Calculated properties

We ran DFT (r2SCAN) on ordered Hg₀.₂₅Mg₀.₇₅S₀.₇₅Te₀.₂₅ (R3m) and found that its volume of the unit cell (hexagonal axes) is 615.8 Å³ and its number of atoms in the cell is 24.

When CaZnP (C2/m) is calculated with hybrid DFT (HSE06), the volume of the unit cell (12 atoms) is 257.0 Å³ and the volume per atom is 21.42 Å³.

When LaPt3Se4 (Pm-3n) is calculated with r2SCAN+rVV10, the volume of the unit cell (16 atoms) is 346.1 Å³.

We ran DFT-PBEsol on PrMnSi (P4/nmm) and found that its volume of the unit cell is 107.7 Å³ and its number of formula units Z is 2.

When Ba₂Rh₃In (P6₃/mmc) is calculated with DFT (r2SCAN), the volume of the unit cell is 264.8 Å³ and the number of formula units Z is 2.

We ran DFT-PBE on Pr₂NiGa₇ (P4mm) and found that its volume of the unit cell (10 atoms) is 195.9 Å³.

When Mg4SnO5 (I4) is calculated with MACE-MPA-0 (machine-learned potential), the volume of the unit cell is 237.8 Å³ and the number of formula units Z is 2.

When Tl₂HgUCl₆ (P1) is calculated with r2SCAN+U, the volume of the unit cell (10 atoms) is 376.8 Å³ and the volume per atom is 37.68 Å³.

When YSc₃Al₄O₁₂ (Pm) is calculated with DFT-PBEsol, the volume of the unit cell is 189.9 Å³ and the number of formula units Z is 1.

We ran DFT (r2SCAN) on La₂Al₃ (Fdd2) and found that its volume of the unit cell (Z = 8) is 1035 Å³ and its volume per atom is 25.88 Å³.

When ordered GeSe₀.₂₅Te₀.₇₅ (Pm) is calculated with DFT (LDA), the volume of the unit cell is 199.1 Å³ and the number of atoms in the cell is 8.

When Co3Ge (Pm-3m) is calculated with MACE-MPA-0 (machine-learned potential), the volume of the unit cell is 45.36 Å³, the number of formula units Z is 1 and the volume per atom is 11.34 Å³.

When CaZn₂ (Imma) is calculated with rVV10, the volume of the unit cell is 255.4 Å³ and the number of formula units Z is 4.

We ran DFT-PBE on Ge₂Si (Cmcm) and found that its volume of the unit cell (24 atoms) is 543.4 Å³ and its volume per atom is 22.64 Å³.

When ordered Cs₀.₅Rb₀.₅AuCl₃ (I-4m2) is calculated with r2SCAN+rVV10, the volume of the unit cell is 570.6 Å³ and the number of atoms in the cell is 20.

When LaAmO4 (R-3m) is calculated with DFT (r2SCAN), the volume of the unit cell (hexagonal axes) is 250.2 Å³ and the number of formula units Z is 3.

We ran DFT (r2SCAN) on La2UO3Te2 (P4/nmm) and found that its volume of the unit cell is 346.9 Å³ and its number of formula units Z is 2.

When LiCuH (P4/mmm) is calculated with DFT-PBEsol, the volume of the unit cell (Z = 1) is 27.49 Å³.

We ran DFT (r2SCAN) on NbNiSi (Pnma) and found that its volume of the unit cell (12 atoms) is 160.7 Å³.

When CuCrTi₂S₆ (P312) is calculated with DFT (r2SCAN), the volume of the unit cell is 176.7 Å³ and the number of formula units Z is 1.

We ran DFT (LDA) on Al2S2Te (I41md) and found that its volume of the unit cell (Z = 4) is 481.7 Å³.

When Rh₃ZnGa₂ (P4/mmm) is calculated with hybrid DFT (HSE06), the volume of the unit cell is 80.44 Å³, the number of atoms in the cell is 6 and the volume per atom is 13.41 Å³.

When Lu₂Zr₂Ag (I4/mmm) is calculated with DFT (r2SCAN), the volume of the unit cell is 237.3 Å³ and the number of atoms in the cell is 10.

When zinc-blende GaSb (F-43m) is calculated with PET-OMAD-S+D3(BJ) (machine-learned potential), the volume of the unit cell (Z = 4) is 219.9 Å³.